With r2SCAN+rVV10, we obtain for Sr2ZnO2Br2 (space group I4/mmm) a Zn 3d orbital occupancy per atom of 9.9, a mean energy of the filled zinc 3d states measured from the valence band edge of -6.19 eV, an O 2p orbital occupancy per atom of 5.4, a mean energy of the filled oxygen 2p states measured from the valence band edge of -2.95 eV, a Br 4p orbital occupancy per atom of 5.7 and a mean energy of the filled bromine 4p states measured from the valence band edge of -3.75 eV.

With r2SCAN, we obtain for Ho6Cu16Al7 (space group Fm-3m, #225) a Ho 5d orbital occupancy per atom of 2.3, an EF-referenced center of mass of the occupied Ho 5d partial DOS of -2.16 eV, a Cu 3d orbital occupancy per atom of 9.7, an EF-referenced center of mass of the occupied Cu 3d partial DOS of -3.35 eV, an Al 3p orbital occupancy per atom of 2.7 and an EF-referenced center of mass of the occupied Al 3p partial DOS of -2.97 eV.

Calculations on NiV9O15 (space group P-1) with r2SCAN+U yield a Ni 3d orbital occupancy per atom of 8.2, an EF-referenced center of mass of the occupied Ni 3d partial DOS of -3.98 eV, a V 3d orbital occupancy per atom of 3.1, an EF-referenced center of mass of the occupied V 3d partial DOS of -2.93 eV, an O 2p orbital occupancy per atom of 5.0 and an EF-referenced center of mass of the occupied O 2p partial DOS of -4.89 eV.

Calculations on Ag6ZnSn (space group P-1, #2) with r2SCAN yield an Ag 4d orbital occupancy per atom of 9.9, an EF-referenced center of mass of the occupied Ag 4d partial DOS of -4.92 eV, a Zn 3d orbital occupancy per atom of 10, an EF-referenced center of mass of the occupied Zn 3d partial DOS of -7.46 eV, a Sn 5s orbital occupancy per atom of 1.7 and an EF-referenced center of mass of the occupied Sn 5s partial DOS of -7.41 eV.

With r2SCAN, we obtain for Ti5Sn2P2 (space group Cmce) a Ti 3d orbital occupancy per atom of 3.1, an EF-referenced center of mass of the occupied Ti 3d partial DOS of -1.86 eV, a Sn 5s orbital occupancy per atom of 1.4, an EF-referenced center of mass of the occupied Sn 5s partial DOS of -7.81 eV, a Sn 5p orbital occupancy per atom of 3.0 and an EF-referenced center of mass of the occupied Sn 5p partial DOS of -2.73 eV.

Calculations on CoNi3Cu2 (space group P-3m1) with r2SCAN yield a Co 3d orbital occupancy per atom of 7.7, an EF-referenced center of mass of the occupied Co 3d partial DOS of -3.10 eV, a Ni 3d orbital occupancy per atom of 8.8, an EF-referenced center of mass of the occupied Ni 3d partial DOS of -2.19 eV, a Cu 3d orbital occupancy per atom of 9.8 and an EF-referenced center of mass of the occupied Cu 3d partial DOS of -3.09 eV.

With r2SCAN, we obtain for Hf2Ni6Ge (space group P-3m1, #164) a Ge 4p orbital occupancy per atom of 3.2 and an EF-referenced center of mass of the occupied Ge 4p partial DOS of -4.68 eV.

With r2SCAN, we obtain for Sc8As3PSe4 (space group R-3m, #166) a Sc 3d orbital occupancy per atom of 1.9, an EF-referenced center of mass of the occupied Sc 3d partial DOS of -3.27 eV, an As 4s orbital occupancy per atom of 1.6, an EF-referenced center of mass of the occupied As 4s partial DOS of -11.68 eV, an As 4p orbital occupancy per atom of 4.1 and an EF-referenced center of mass of the occupied As 4p partial DOS of -3.50 eV.

With r2SCAN, we obtain for SnSiF6 (space group C2/c) a F 2p orbital occupancy per atom of 5.6 and a mean energy of the filled fluorine 2p states measured from the valence band edge of -3.71 eV.

Calculations on LuPdGa (space group Pnma, #62) with r2SCAN yield a Lu 5d orbital occupancy per atom of 2.0, an EF-referenced center of mass of the occupied Lu 5d partial DOS of -2.77 eV, a Lu 4f orbital occupancy per atom of 14, an EF-referenced center of mass of the occupied Lu 4f partial DOS of -5.13 eV, a Pd 4d orbital occupancy per atom of 9.2 and an EF-referenced center of mass of the occupied Pd 4d partial DOS of -3.68 eV.

With r2SCAN, we obtain for NdMn6Sn6 (space group Immm, #71) a Sn 5p orbital occupancy per atom of 3.0 and an EF-referenced center of mass of the occupied Sn 5p partial DOS of -3.19 eV.

With r2SCAN+rVV10, we obtain for TlGeBr3 (space group Pnma, #62) a Br 4p orbital occupancy per atom of 5.3 and a mean energy of the filled bromine 4p states measured from the valence band edge of -2.24 eV.